Mg₃Zn₃S₂Te₃Se [Cm, No. 8], +2% [010] uniaxial strain, lateral dimensions fixed by r2SCAN meta-GGA => average nearest-neighbor distance 2.512 angstrom, minimum distance from Mg to its nearest neighbors 2.510 angstrom, distance from Mg to its farthest first-shell neighbor 2.804 angstrom
SnS2O6F2 [P21/c] by r2SCAN+rVV10 => hole effective mass at 13° from [101̄] 0.91 m_0, hole eff. mass (b direction) 3.5 m_0, hole eff. mass (30° from bc-plane normal) 3.8 m_0
Ca₃Ga₄Ge₂ [C2/m, No. 12] by r2SCAN meta-GGA => Ge 4p orbital occupancy per atom 3.4, centroid of the occupied Ge 4p PDOS (EF = 0) -2.99 eV
W2SeS3 [P-6m2], holes by HSE06 + SOC => Seebeck coefficient (1e+18 cm⁻³ doping, 600 K) 480 μV K⁻¹, Seebeck coefficient (1e+19 cm⁻³ doping, 600 K) 282 μV K⁻¹, Seebeck coefficient (1e+20 cm⁻³ doping, 600 K) 110 μV K⁻¹, Seebeck coefficient (1e+21 cm⁻³ doping, 600 K) 54 μV K⁻¹
BiTeI [P3m1] by r2SCAN+rVV10 => elastic stiffness C11 50.0 GPa, elastic stiffness C12 14.4 GPa, elastic stiffness C13 10.7 GPa, elastic stiffness C33 25.0 GPa, elastic stiffness C44 9.3 GPa, elastic stiffness C14 -5.0 GPa
PaCl4 [I41/amd] by r2SCAN+rVV10 => principal EFG component Vzz at the Cl site 5.59 ×10²¹ V/m², Cl quadrupolar asymmetry parameter ηQ 0.40, absolute value of the nuclear quadrupole coupling constant of chlorine 11.1 MHz, highest NQR transition frequency for Cl 5.67 MHz
Sc₄MgIn₃ [I4/mmm, No. 139] by r2SCAN meta-GGA => V/N 22.4 Å³/atom
Ti₂VRu [P4/mmm, No. 123] by r2SCAN + SOC => V orbital magnetic moment (spin quantization axis along c) -0.022 μB, orbital contribution to the V magnetic moment with spins oriented along the a axis -0.021 μB
Ba₂Y₂O₅ [C2/m, No. 12], Ba-on-Y antisite by HSE06 hybrid DFT (remark: further charges may be stable) => ε(0/-) − Ev 1.04 eV, Ec − ε(0/-) 3.31 eV
HfZrSn₂O₆ [Pc, No. 7] by r2SCAN+rVV10 => D_calc 6.52 g/cm^3, energy relative to competing phases 70 meV/atom, cohesive energy 6.48 eV atom⁻¹
ZrMoS4 [Pm] by PBEsol+DMFT => largest local d moment surviving at long times in the paramagnet 0.319 μB, largest instantaneous d-shell magnetic moment 1.772 μB, effective mass enhancement 1.144
SrAuIn4 [Cmcm] by r2SCAN meta-GGA => ε″ (interband, 0.5 eV) 100, ε″ (interband, 0.75 eV) 68, ε″ (interband, 1 eV) 53, ε″ (interband, 1.25 eV) 44, ε″ (interband, 1.5 eV) 37, ε″ (interband, 2 eV) 21
Nb3AuZn [P213] by r2SCAN meta-GGA => calculated E_gap 0.00 eV
Ti₂VW [Fm3̄m, No. 225] by r2SCAN meta-GGA => shear elastic modulus 24 GPa, elastic modulus 69 GPa
β-WSi₂, +2% uniaxial deformation along [0001] by r2SCAN meta-GGA => calculated E_gap 0.23 eV [experimental value: WSi2 (hexagonal, P6222): band gap = 0.4 eV (film, from temperature dependence of resistivity, resistivity versus temperature)]
AgP3O8 [C2/m], holes by r2SCAN + SOC (remark: The holes are so heavy that they may hop rather than move in bands, which the calculation assumes) => maximum S²σ/τ at 300 K 10 ×10¹⁰ W/(m K² s), maximum S²σ/τ at 600 K 8.5 ×10¹⁰ W/(m K² s), maximum S²σ/τ at 900 K 6.7 ×10¹⁰ W/(m K² s)